{"formula": "Y3Ru2In", "sg": "P4/mmm", "xc": "PBEsol+DMFT", "electronic specific heat coefficient Cel/T [mJ/(mol K²)]": 8.016}
{"formula": "K2SrCeSe4", "sg": "P2/m", "xc": "r²SCAN+rVV10", "CV at 50 K [J/(mol K)]": 86.4, "CV at 100 K [J/(mol K)]": 155.2, "CV at 200 K [J/(mol K)]": 186.4, "CV at 298 K [J/(mol K)]": 193.6, "CV at 600 K [J/(mol K)]": 198.4, "CV at 1000 K [J/(mol K)]": 199.2}
{"formula": "Cu4SO3", "sg": "I-42m", "xc": "PBEsol+DMFT", "electronic specific heat coefficient Cel/T [mJ/(mol K²)]": 9.048}
{"formula": "Mn3Co3Ga2", "sg": "R3m", "xc": "r²SCAN, harmonic", "ratio of upper to lower edge energy of the lowest-energy phonon gap with the r2SCAN meta-GGA (taken as 1 if gapless)": 1, "zero-point energy EZP from r2SCAN phonons [meV per atom]": 38.5, "S_vib(298 K, r2SCAN) [J/(mol K)]": 219.2, "harmonic ρc_v(298 K) from r2SCAN [MJ/(m³·K)]": 3.123}
{"formula": "β-tin monotelluride (SnTe)", "lab value": "linear thermal expansion coefficient = 21 10⁻⁶/K (cubic, 270 K), heat capacity = 51.5 J/(mol K) (298.15 K), standard entropy = 98.7 J/(mol K) (298 K)", "xc": "LDA", "direction-averaged CLTE at 300 K [×10⁻⁶ K⁻¹]": 17.03, "thermodynamic Grüneisen parameter γth at 300 K": 2.024, "constant-pressure heat capacity (Cp) at 300 K [J/(mol K)]": 50.68, "298.15 K entropy [J/(mol K)]": 98.44}
{"formula": "Sc2ZnB2", "sg": "Cmmm", "xc": "r2SCAN", "E above hull [meV per atom]": 90, "cohesive energy [eV atom⁻¹]": 5.00, "DOS at the Fermi level [per eV per atom]": 0.47, "band-structure Sommerfeld coefficient γ_band [mJ/(mol K²)]": 5.55, "volumetric mass density [g/cm3]": 4.38}
{"formula": "Ce3VO6", "sg": "R-3", "xc": "r²SCAN+U", "E above hull [meV per atom]": 71, "DOS at the Fermi level [per eV per atom]": 0.70, "band-structure Sommerfeld coefficient γ_band [mJ/(mol K²)]": 16.5, "volumetric mass density [g/cm3]": 6.24}
{"formula": "CaSc3Pt8", "sg": "R3m", "xc": "r2SCAN", "E above hull [meV per atom]": 171, "cohesive energy [eV atom⁻¹]": 5.97, "DOS at the Fermi level [per eV per atom]": 0.60, "band-structure Sommerfeld coefficient γ_band [mJ/(mol K²)]": 17.0, "volumetric mass density [g/cm3]": 13.58, "formation energy per atom including spin-orbit coupling [eV atom⁻¹]": -0.991}
{"formula": "Sc3Co6CdIn2", "sg": "C2/m", "xc": "PBEsol+DMFT", "electronic specific heat coefficient Cel/T [mJ/(mol K²)]": 28.63}
{"formula": "LaYV2O8", "sg": "I-4m2", "xc": "PBEsol", "direction-averaged CLTE at 300 K [×10⁻⁶ K⁻¹]": 3.646, "thermodynamic Grüneisen parameter γth at 300 K": 0.601, "constant-pressure heat capacity (Cp) at 300 K [J/(mol K)]": 226.2, "298.15 K entropy [J/(mol K)]": 245.3}
{"formula": "YAu6Ga2", "sg": "C2/m", "xc": "r2SCAN", "E above hull [meV per atom]": 84, "cohesive energy [eV atom⁻¹]": 3.73, "DOS at the Fermi level [per eV per atom]": 0.34, "band-structure Sommerfeld coefficient γ_band [mJ/(mol K²)]": 7.29, "volumetric mass density [g/cm3]": 13.56, "formation energy per atom including spin-orbit coupling [eV atom⁻¹]": -0.367}
{"formula": "Au5InSb2", "sg": "P21/m", "xc": "r2SCAN", "E above hull [meV per atom]": 100, "cohesive energy [eV atom⁻¹]": 3.07, "DOS at the Fermi level [per eV per atom]": 0.29, "band-structure Sommerfeld coefficient γ_band [mJ/(mol K²)]": 5.44, "volumetric mass density [g/cm3]": 12.59, "formation energy per atom including spin-orbit coupling [eV atom⁻¹]": 0.011}
{"formula": "Co3Al2", "sg": "R-3m", "xc": "PBEsol+DMFT", "electronic specific heat coefficient Cel/T [mJ/(mol K²)]": 39.410}
{"formula": "MgAg2Te2", "sg": "P-3m1", "xc": "r2SCAN", "softest optical mode frequency at q = 0 (negative if unstable) [cm-1]": 58.36, "direction-averaged CLTE at 300 K [×10⁻⁶ K⁻¹]": 21.38, "in-plane (⊥ c) coefficient of linear thermal expansion at 300 K [×10⁻⁶ K⁻¹]": 25.69, "c-axis coefficient of thermal expansion (CTE) at 300 K [×10⁻⁶ K⁻¹]": 12.75, "thermodynamic Grüneisen parameter γth at 300 K": 2.111, "constant-pressure heat capacity (Cp) at 300 K [J/(mol K)]": 126.85}
{"formula": "InNi4", "sg": "Immm", "case": "on the lattice of PtNi4", "xc": "PBEsol+DMFT", "electronic specific heat coefficient Cel/T [mJ/(mol K²)]": 28.950}
{"formula": "K3Ba2CeO6", "sg": "C2/m", "xc": "r2SCAN", "E above hull [meV per atom]": 55, "cohesive energy [eV atom⁻¹]": 4.69, "DOS at the Fermi level [per eV per atom]": 0.89, "band-structure Sommerfeld coefficient γ_band [mJ/(mol K²)]": 25.2, "volumetric mass density [g/cm3]": 4.45}